According to r²SCAN, Yb2Ge [Pnma] has a Bader volume averaged over Yb sites of 19.7 Å3 and a Bader volume averaged over Ge sites of 37.8 Å3.

At the r²SCAN level, Ca2Sn3 [Cmce] shows a Bader volume averaged over Ca sites of 16.4 Å3 and a Bader volume averaged over Sn sites of 38.3 Å3.

According to r²SCAN+rVV10, BiNi2Te2 [P6_3/mmc] has a Bader volume averaged over Bi sites of 22.2 Å3, a Bader volume averaged over Ni sites of 13.3 Å3 and a Bader volume averaged over Te sites of 30.0 Å3.

At the r²SCAN level, Ba(BrO3)2 [C2/c] shows a Bader volume averaged over Ba sites of 24.2 Å3, a Bader volume averaged over Br sites of 15.1 Å3 and a Bader volume averaged over O sites of 16.3 Å3.

At the r²SCAN+rVV10 level, Ba3AsP2 [P-62m] shows a Bader volume averaged over Ba sites of 30.5 Å3, a Bader volume averaged over As sites of 39.1 Å3 and a Bader volume averaged over P sites of 36.8 Å3.

According to r²SCAN+rVV10, Sr6Bi2NSe [P2_1/c] has a Bader volume averaged over Sr sites of 22.5 Å3, a Bader volume averaged over Bi sites of 66.8 Å3, a Bader volume averaged over N sites of 22.6 Å3 and a Bader volume averaged over Se sites of 39.3 Å3.

At the r²SCAN+U+rVV10 level, NaTlFe2I8 [C2/m] shows a Bader volume averaged over Na sites of 10.0 Å3, a Bader volume averaged over Tl sites of 34.4 Å3, a Bader volume averaged over Fe sites of 14.3 Å3 and a Bader volume averaged over I sites of 51.5 Å3.

According to r²SCAN+rVV10, Ba2NCl [R-3m] has a Bader volume averaged over Ba sites of 27.4 Å3, a Bader volume averaged over N sites of 21.3 Å3 and a Bader volume averaged over Cl sites of 33.0 Å3.

According to r²SCAN, TaRu2Au [P4/mmm] has a Bader volume averaged over Ta sites of 12.4 Å3, a Bader volume averaged over Ru sites of 15.3 Å3 and a Bader volume averaged over Au sites of 17.4 Å3.

According to r²SCAN, AgIn6Ga2 [C2/m] has a Bader volume averaged over Ag sites of 22.2 Å3, a Bader volume averaged over In sites of 25.4 Å3 and a Bader volume averaged over Ga sites of 20.6 Å3.

According to r²SCAN, Y6Cu5Al [Cmmm] has a Bader volume averaged over Y sites of 16.9 Å3, a Bader volume averaged over Cu sites of 25.3 Å3 and a Bader volume averaged over Al sites of 27.8 Å3.

At the r²SCAN level, La2Ir4As3P [P-4m2] shows a Bader volume averaged over La sites of 19.9 Å3, a Bader volume averaged over Ir sites of 20.0 Å3, a Bader volume averaged over As sites of 16.2 Å3 and a Bader volume averaged over P sites of 14.7 Å3.

According to r²SCAN, C15 CuBe2 has a Bader volume averaged over Cu sites of 13.7 Å3 and a Bader volume averaged over Be sites of 2.6 Å3.

At the r²SCAN level, Sr3AlSbO7 [I4mm] shows a Bader volume averaged over Sr sites of 16.2 Å3, a Bader volume averaged over Al sites of 3.5 Å3, a Bader volume averaged over Sb sites of 8.2 Å3 and a Bader volume averaged over O sites of 13.9 Å3.

At the r²SCAN level, Sr2YRuO6 [P21/c] shows a Bader volume averaged over Sr sites of 16.5 Å3, a Bader volume averaged over Y sites of 11.8 Å3, a Bader volume averaged over Ru sites of 9.7 Å3 and a Bader volume averaged over O sites of 13.7 Å3.

At the r²SCAN level, Mg5Ga3 [Cmmm] shows a Bader volume averaged over Mg sites of 7.7 Å3 and a Bader volume averaged over Ga sites of 38.9 Å3.

According to r²SCAN, NbPd9Sb2 [P4/mmm] has a Bader volume averaged over Nb sites of 12.6 Å3, a Bader volume averaged over Pd sites of 16.0 Å3 and a Bader volume averaged over Sb sites of 17.9 Å3.

According to r²SCAN, La2Rh3PdSn4 [P-4m2] has a Bader volume averaged over La sites of 22.9 Å3, a Bader volume averaged over Rh sites of 22.9 Å3, a Bader volume averaged over Pd sites of 21.4 Å3 and a Bader volume averaged over Sn sites of 21.3 Å3.

At the r²SCAN level, Pt5GeSi [P4/mmm] shows a Bader volume averaged over Pt sites of 17.6 Å3, a Bader volume averaged over Ge sites of 12.3 Å3 and a Bader volume averaged over Si sites of 7.1 Å3.